Simulation summary

## Sb₃AsTe₆ (space group No. 8)
the study of doping limits (r²SCAN+rVV10, against HSE06's band edges) results
EC − EF at the n-type doping limit: 0.32 eV